## SnNi6Hf in No. 123
DFT-r2SCAN results
states at the Fermi level: 0.24 per eV per atom

## Fe2YSrO6 in No. 31
r²SCAN+U results
states at the Fermi level: 0.21 per eV per atom

## SrPdSn3 in I4mm
DFT-r2SCAN results
states at the Fermi level: 0.36 per eV per atom

## IrRh3Fe4 in No. 47
DFT-r2SCAN results
states at the Fermi level: 0.82 per eV per atom

## AlIr2La2 in No. 15
DFT-r2SCAN results
states at the Fermi level: 0.42 per eV per atom

## Sn2RuCoLa6 in No. 139
DFT-r2SCAN results
states at the Fermi level: 0.60 per eV per atom

## Au6Ag2Sb in No. 65
DFT-r2SCAN results
states at the Fermi level: 0.30 per eV per atom

## Zr6Sb2P in No. 189
DFT-r2SCAN results
states at the Fermi level: 0.88 per eV per atom

## FeTi2B2 in No. 127
DFT-r2SCAN results
states at the Fermi level: 0.38 per eV per atom

## Co3La8 in No. 148
DFT-r2SCAN results
states at the Fermi level: 0.91 per eV per atom

## Pt3CoY2Ge4 in No. 115
DFT-r2SCAN results
states at the Fermi level: 0.44 per eV per atom

## Ga2Pd2Mg7 in No. 12
DFT-r2SCAN results
states at the Fermi level: 0.29 per eV per atom

## La6SbAs3Se2 in No. 12
r²SCAN+rVV10 results
states at the Fermi level: 0.32 per eV per atom

## Ca3NiZn3 in C2/m
DFT-r2SCAN results
states at the Fermi level: 0.60 per eV per atom

## La5GeTe4 in No. 87
r²SCAN+rVV10 results
states at the Fermi level: 0.53 per eV per atom

## Al4Sc5 in No. 193
DFT-r2SCAN results
states at the Fermi level: 0.84 per eV per atom

## MgIrZn in Imma
DFT-r2SCAN results
states at the Fermi level: 0.44 per eV per atom

## WRu4Ga3 in R-3m
DFT-r2SCAN results
states at the Fermi level: 0.31 per eV per atom

## Ti8WSb2 in Immm
DFT-r2SCAN results
states at the Fermi level: 0.62 per eV per atom

## Au4Y3Si4 in No. 71
DFT-r2SCAN results
states at the Fermi level: 0.31 per eV per atom

## CuFeZrHf in No. 216
DFT-r2SCAN results
states at the Fermi level: 0.70 per eV per atom

## TiFe2P2 in P-3m1
DFT-r2SCAN results
states at the Fermi level: 0.65 per eV per atom

## A-site-ordered perovskite calcium copper ruthenate
DFT-r2SCAN results
states at the Fermi level: 0.31 per eV per atom

## AlNbRu2 in No. 225
DFT-r2SCAN results
states at the Fermi level: 0.035 per eV per atom